compound, space group, case, theory, largest displacement magnitude among host-lattice atoms [Å]
SnSi13, Imm2, "neutral Sn interstitial, 28-atom cell", DFT-r2SCAN, 1.715
KZrF₅, No. 71, "point defect Oᵢ⁰, 28-site supercell", DFT-HSE06, 0.989